Simulation summary

[HSE06] tolbachite (CuCl2) in C2/m: unit-cell volume (Z = 2) = 160.4 Å³, volume per atom = 26.73 Å³
[PBEsol+D3] 1T-SnSe2 in P-3m1: volume of the conventional unit cell (Z = 1) = 73.62 Å³
[MACE-MPA-0 (machine-learned potential)] zirconium titanium oxide (ZrTi3O8) in C222, No. 21: cell volume V = 302.4 Å³, number of atoms in the cell = 24
[r2SCANh] PbSb2O6-type SrSb2O6: conventional cell volume = 129.8 Å³, number of atoms in the cell = 9
[r2SCAN] copper aluminum germanide (Cu9Al2Ge) in P4/mmm, No. 123: cell volume V (12 atoms) = 145.8 Å³, volume per atom = 12.15 Å³
[PET-OMAD-S (machine-learned potential)] sodium copper lanthanum phosphide (NaCu2LaP2) in P-3m1, No. 164: cell volume = 111.9 Å³, number of formula units Z = 1
[PET-OMat-S (machine-learned potential)] Pb2Zn2SeSTe2 in P3m1, No. 156: volume of the conventional unit cell = 271.9 Å³, number of formula units Z = 1
[PET-MAD-S 1.6 (machine-learned potential)] indium selenide (InSe) in P6_3mc, No. 186: unit cell volume = 123.5 Å³, number of atoms in the cell = 4, volume per atom = 30.87 Å³
[HSE06] intermetallic VPt2 in I4/mmm, No. 139: volume of the conventional unit cell = 87.37 Å³, number of atoms in the cell = 6
[r2SCAN] Rb2CdF4 in I4/mmm: conventional cell volume = 270.3 Å³, number of atoms in the cell = 14
[GFN1-xTB (tight binding)] fluorite-type CoSi2 in Fm-3m: conventional cell volume (Z = 4) = 164.1 Å³, volume per atom = 13.68 Å³
[r2SCAN] CaSiAs2 in Pna21: unit cell volume = 388.2 Å³, number of atoms in the cell = 16
[PET-OMat-S (machine-learned potential)] Zn3CdS2Se2 in Fmm2, No. 42: unit-cell volume (32 atoms) = 744.5 Å³
[PBEsol] Sc2CuS2Te2O14 in P-1: unit cell volume (Z = 1) = 274.6 Å³
[LDA] Ge3SeTe2 in P3m1, No. 156: unit cell volume (6 atoms) = 146.4 Å³
[PBEsol] intermetallic NbRh in P4/mmm, No. 123: unit cell volume (Z = 1) = 30.60 Å³, volume per atom = 15.30 Å³